{"formula": "GaB₃NP₃", "sg": "Pm", "xc": "BEEF-vdW", "conventional cell volume (8 atoms) [Å³]": 97.28}
{"formula": "HoLa₂O₄Cl", "sg": "P4/mmm", "xc": "hybrid DFT (HSE06)", "volume of the unit cell [Å³]": 147.3, "number of atoms in the cell": 8, "volume per atom [Å³]": 18.42}
{"formula": "YScCu₂Si₂", "sg": "P3̄m1", "xc": "DFT (r2SCAN)", "unit cell volume (Z = 1) [Å³]": 103.0, "volume per atom [Å³]": 17.16}
{"formula": "ruthenium dioxide", "sg": "I4₁/amd", "xc": "GFN1-xTB (tight binding)", "cell volume V (12 atoms) [Å³]": 146.1}
{"formula": "hexagonal close-packed rhodium", "xc": "DFT (r2SCAN)", "volume of the conventional unit cell (2 atoms) [Å³]": 27.63}
{"formula": "Nb₃CrC₄", "sg": "Pm3̄m", "xc": "HISS", "unit cell volume [Å³]": 85.19, "number of atoms in the cell": 8, "volume per atom [Å³]": 10.65}
{"formula": "BaSrRuH₆", "sg": "F4̄3m", "xc": "DFT (r2SCAN)", "conventional cell volume (Z = 4) [Å³]": 480.2}
{"formula": "Cu₈Si", "sg": "I4/mmm", "xc": "optB86b-vdW", "cell volume (18 atoms) [Å³]": 211.9, "volume per atom [Å³]": 11.77}